Within HSE06 hybrid DFT, Se in place of Si at the interface of WSi2(110) on Si(001) (1.12×10¹⁴ per cm²) (remark: an idealized interface; the same calculation in r2SCAN failed its lab check) is found to have a Schottky barrier height change for electrons relative to the clean interface of -0.09 eV.

Within r²SCAN+rVV10, HfRu₂Ir₂Ga₃ (space group R3m) is found to have a bulk elastic modulus of 241 GPa.

Ga₄AsBi₃ (space group P4̄3m) was studied in SevenNet-0 (machine-learned potential), where its wavenumber of the lowest-lying optical phonon at the Brillouin zone centre (negative if imaginary) equals 48.33 1/cm.

Within r2SCAN meta-GGA, LaCo₄ (space group I4/mmm) is found to have a lanthanum 5d density of states at the Fermi energy per eV per lanthanum atom of 0.44, a lanthanum 4f density of states at the Fermi energy per eV per lanthanum atom of 0.072 and a cobalt 3d density of states at the Fermi energy per eV per cobalt atom of 0.58.

Within r²SCAN+rVV10 with HSE06 band edges, a V_{Se} center in AgGaTeSe (space group Cc) is found to have a number of unpaired spins in charge state +2 of 0.00, a number of unpaired spins in charge state 0 of 0.00, a number of unpaired spins in charge state -1 of 1 and a number of unpaired spins in charge state -2 of 0.00.

Within r²SCAN+rVV10, EuPd2Bi2 (space group P4/nmm) is found to have a formation energy of -0.63 eV/atom.

WPt (space group Pmma) was studied in r2SCAN meta-GGA, where its plasma frequency equals 5.14 eV, its √⟨v_F²⟩ equals 5.11 ×10⁵ m/s, its product of electrical resistivity ρ and carrier mean free path λ equals 10.6 ×10⁻¹⁶ Ω m², its ωp,min equals 3.13 eV, its maximum plasma energy ħω_p equals 6.56 eV and its ρ × λ (best axis) equals 7.58 ×10⁻¹⁶ Ω m².

Holes in Ca6TeSe5 (space group C2/m) was studied in HSE06+SOC, where its 600 K Seebeck coefficient when doped to 1e+18 carriers per cubic centimeter equals 568 μV/K, its 600 K Seebeck coefficient when doped to 1e+19 carriers per cubic centimeter equals 371 μV/K, its 600 K Seebeck coefficient when doped to 1e+20 carriers per cubic centimeter equals 185 μV/K and its 600 K Seebeck coefficient when doped to 1e+21 carriers per cubic centimeter equals 58 μV/K.

C₅H₅BrN₂ (space group P2₁/c) was studied in r²SCAN+rVV10, where its shear modulus equals 4.6 GPa, its Young's modulus equals 12.3 GPa, its Poisson ratio equals 0.33, its crystal density equals 2.04 g/cc, its bulk modulus of elasticity equals 11.8 GPa and its elastic anisotropy index Aᵁ equals 4.0.

Y₂MgRh (space group P4/mmm) was studied in r2SCAN meta-GGA, where its C11 equals 108 GPa, its C12 equals 51.7 GPa, its C13 equals 49.8 GPa, its C33 equals 53.9 GPa, its C44 equals 31.3 GPa and its C66 equals 23.3 GPa.

Y₃Mg₃RhIrCu (space group P6̄) was studied in r2SCAN meta-GGA, where its Vzz at the Y nucleus equals 4.52 ×10²¹ V/m², its ηQ(Y) equals 0.61, its Vzz at the Mg nucleus equals -0.57 ×10²¹ V/m², its ηQ(Mg) equals 0.04, its absolute value of eQV_zz/h at the magnesium nucleus equals 2.76 MHz and its highest Mg NQR frequency equals 0.827 MHz.

Within r²SCAN+rVV10, SrAs₂O₄ (space group C2) is found to have a volume per atom of 17.6 Å3/atom.

Ta₂VRh (space group P4/mmm) was studied in DFT (PBEsol), where its wavenumber of the lowest-lying optical phonon at the Brillouin zone centre (negative if imaginary) equals 104.0 1/cm, its phonon-limited in-plane resistivity ρab at 300 K equals 27.65 μΩ-cm, its c-axis resistivity due to electron-phonon scattering at 300 K equals 46.77 μΩ-cm, its electron-phonon coupling parameter equals 0.591 and its electron MFP at 300 K equals 3.680 nm.

Within HSE06 hybrid DFT, Pb₈Zr₅Ti₃O₂₄ (space group Pm) is found to have a calculated band gap of 3.62 eV.

Within r2SCAN meta-GGA, Hf2Be17 (space group P63/mmc) is found to have an electronic density of states N(EF) with SO coupling of 0.13 per eV per atom and a cohesive energy with SOC of 4.28 eV/atom.

Within r²SCAN+rVV10, MgNi2AuN (space group P4/mmm) is found to have a formation energy of -0.26 eV/atom.